First-principles data

LaScTe3 (space group Pnma) | r²SCAN+rVV10 | CV at 50 K: 61.0 J/(mol K) | CV at 100 K: 98.0 J/(mol K) | CV at 200 K: 116.5 J/(mol K) | CV at 298 K: 121.0 J/(mol K) | CV at 600 K: 124.0 J/(mol K) | CV at 1000 K: 124.5 J/(mol K)